## Ca₂Ni₃Ga₂ (C2/m, monoclinic)
DFT-r2SCAN results
wavelength at the reflectance minimum: 460 nm
dip reflectivity R_dip: 43 %